Simulation summary

At the MACE-MPA-0+D3(BJ) (machine-learned potential) level, Nb2Re2S7Te (#6) (+0.5% uniaxial strain along [010]) shows a strain energy of 0.153 meV per atom and a longitudinal stress in uniaxial tension (+) or compression (−) of 0.504 GPa.
According to WC, Rb2AuH5 (rubidium gold hydride) (#107) (+2.4% biaxial strain in the (001) plane) has a strain energy of 1.785 meV per atom and a mean in-plane stress σ∥ (positive = tensile) of 0.617 GPa.
According to PBEsol+U, delafossite LaCuO2 (R-3m) (+1.2% biaxial strain in the (0001) plane) has a strain energy of 2.573 meV per atom and a mean in-plane stress σ∥ (positive = tensile) of 2.071 GPa.
At the CHGNet 0.3.0 (machine-learned potential) level, arsenopyrite-type IrN2 (+2.4% biaxial strain in the (010) plane, other dimensions held) (remark: doubtful) shows a strain energy of 19.25 meV per atom and a mean in-plane stress σ∥ (positive = tensile) of 12.25 GPa.
According to GFN1-xTB (tight binding), Be3ZnSe4 (beryllium zinc selenide) (#215) (+1.5% biaxial strain in the (110) plane, other dimensions held) has a strain energy of 4.802 meV per atom and a mean in-plane stress σ∥ (positive = tensile) of 2.645 GPa.
According to GGA-PBEsol, MgSiO3 post-perovskite (+2% uniaxial strain along [010]) has a strain energy of 3.615 meV per atom and a longitudinal stress in uniaxial tension (+) or compression (−) of 7.511 GPa.
At the EAM (force field) level, AlMo5 (Cmmm) (-1.5% biaxial strain in the (010) plane) shows a strain energy of 7.934 meV per atom and a mean in-plane stress σ∥ (positive = tensile) of -5.338 GPa.
According to PET-OMAD-S (machine-learned potential), the Mg-Pd-Al compound MgPd5Al4 (#123) (-1% biaxial strain in the (100) plane) has a strain energy of 0.881 meV per atom and a mean in-plane stress σ∥ (positive = tensile) of -1.026 GPa.
At the r²SCAN level, the Ag-Cu compound Ag6Cu (#12) (+5.4% shear strain between [100] and [010]) shows a strain energy of 7.267 meV per atom and a shear stress component of 2.622 GPa.
According to r²SCAN, Ag2GeS2Te (#36) (+1.5% shear strain between [010] and [001]) has a strain energy of 0.242 meV per atom and a shear stress component of 0.206 GPa.
At the PET-OMat-S (machine-learned potential) level, CrB-type WB (+2.4% uniaxial strain along [010], other dimensions held) shows a strain energy of 8.490 meV per atom and a longitudinal stress in uniaxial tension (+) or compression (−) of 10.28 GPa.
At the MACE-MPA-0 (machine-learned potential) level, NiSi2 (nickel silicide) (#225) (+1.2% biaxial strain in the (111) plane) shows a strain energy of 2.713 meV per atom and a mean in-plane stress σ∥ (positive = tensile) of 2.640 GPa.
According to r²SCAN, K3GeSe3 (#12) (-1.2% biaxial strain in the (010) plane) has a strain energy of 1.307 meV per atom and a mean in-plane stress σ∥ (positive = tensile) of -0.562 GPa.
At the MACE-MPA-0 (machine-learned potential) level, UPSe (#129) (+1.6% uniaxial strain along [001]) shows a strain energy of 1.272 meV per atom and a longitudinal stress in uniaxial tension (+) or compression (−) of 1.232 GPa.
At the EAM (force field) level, the Ta-Mo compound Ta4Mo3 (#139) (+1% uniaxial strain along [100]) shows a strain energy of 0.940 meV per atom and a longitudinal stress in uniaxial tension (+) or compression (−) of 1.784 GPa.
According to DFT-LDA, In2GaP3 (indium gallium phosphide) (#119) (-1.5% biaxial strain in the (001) plane) has a strain energy of 3.795 meV per atom and a mean in-plane stress σ∥ (positive = tensile) of -1.686 GPa.
According to r²SCAN, MgBeZn2Te4 (R3m) (-1.6% biaxial strain in the (10-10) plane) has a strain energy of 4.202 meV per atom and a mean in-plane stress σ∥ (positive = tensile) of -1.508 GPa.
According to PET-OMat-S (machine-learned potential), β-HfMo2O8 (C2/c) (+1.5% uniaxial strain along [100]) has a strain energy of 0.650 meV per atom and a longitudinal stress in uniaxial tension (+) or compression (−) of 1.101 GPa.
At the DFT-LDA level, tetragonal KNbO3 (-4.5% uniaxial strain along [001]) shows a strain energy of 26.92 meV per atom and a longitudinal stress in uniaxial tension (+) or compression (−) of -18.64 GPa.
At the GGA-PBEsol level, Mg3BN3 (#123) (-1.6% biaxial strain in the (001) plane) shows a strain energy of 5.117 meV per atom and a mean in-plane stress σ∥ (positive = tensile) of -4.871 GPa.
According to r²SCAN+D3(BJ), Sr2TeI2 (P-3m1) (+1% biaxial strain in the (0001) plane) has a strain energy of 0.957 meV per atom and a mean in-plane stress σ∥ (positive = tensile) of 0.360 GPa.
At the r²SCAN level, In5AlP4As2 (P3m1) (+3% biaxial strain in the (11-20) plane, other dimensions held) shows a strain energy of 21.89 meV per atom and a mean in-plane stress σ∥ (positive = tensile) of 4.258 GPa.
According to PET-OMat-S (machine-learned potential), α-Al4SiC4 (+2.25% uniaxial strain along [11-20], other dimensions held) has a strain energy of 5.820 meV per atom and a longitudinal stress in uniaxial tension (+) or compression (−) of 7.114 GPa.
According to SevenNet-0 (machine-learned potential), the Sc-Pt-Au-Cu compound ScPtAuCu (#47) (+1.5% biaxial strain in the (001) plane) has a strain energy of 3.560 meV per atom and a mean in-plane stress σ∥ (positive = tensile) of 2.355 GPa.
According to MACE-MPA-0 (machine-learned potential), the Ir-Ni compound IrNi7 (#225) (+3% uniaxial strain along [001], other dimensions held) has a strain energy of 9.705 meV per atom and a longitudinal stress in uniaxial tension (+) or compression (−) of 8.813 GPa.
At the MACE-MPA-0 (machine-learned potential) level, paratellurite (TeO2) (+2.4% uniaxial strain along [100], other dimensions held) shows a strain energy of 1.324 meV per atom and a longitudinal stress in uniaxial tension (+) or compression (−) of 1.059 GPa.
According to r²SCAN, chalcopyrite AgAlS2 (+3% shear strain between [110] and [001]) has a strain energy of 1.451 meV per atom and a shear stress component of 0.740 GPa.
According to GGA-PBEsol, GaAl2PAs2 (P3m1) (+1.2% biaxial strain in the (0001) plane) has a strain energy of 3.126 meV per atom and a mean in-plane stress σ∥ (positive = tensile) of 1.960 GPa.
At the SevenNet-l3i5+D3(BJ) (machine-learned potential) level, 1T-PtS2 (+1.5% shear strain between [1-100] and [0001]) shows a strain energy of 0.358 meV per atom and a shear stress component of 0.424 GPa.
At the rigid-ion Morse (force field) level, ilmenite-type ZnSiO3 (#148) (+1% biaxial strain in the (10-10) plane) shows a strain energy of 1.989 meV per atom and a mean in-plane stress σ∥ (positive = tensile) of 3.409 GPa.
According to rigid-ion Morse (force field), LiCrO2 (C2/m) (+0.75% biaxial strain in the (001) plane) (remark: doubtful: it relaxed to a cell whose proportions differ from the given one's by over 8%) has a strain energy of 1.238 meV per atom and a mean in-plane stress σ∥ (positive = tensile) of 2.977 GPa.
At the MACE-MPA-0+D3(BJ) (machine-learned potential) level, C7H8N4Te (#4) (-3% biaxial strain in the (010) plane, other dimensions held) shows a strain energy of 2.872 meV per atom and a mean in-plane stress σ∥ (positive = tensile) of -1.036 GPa.